CrGeO4 in I41/a, tetragonal, transition: Curie by r2SCAN+U fit to orders, Monte Carlo → Curie temperature TC by total-energy mapping 228 K